Task: estimate the PBEsol, with HSE06's band energies result for 6H-PbI2 (P3m1).
Answer: momentum relaxation time of electrons 9 fs, electron mobility from full matrix elements, along the best axis 55 cm²/(V s), electrons' density-of-states mass on HSE06's bands 0.49 mₑ, size of the Seebeck coefficient with 10¹⁸ electrons per cm³, by that model 400 μV/K, weighted electron mobility, the mobility times the density-of-states mass to the power 3/2 14 cm²/(V s) and electron mobility along c, where the crystal is tetragonal, trigonal or hexagonal 11 cm²/(V s)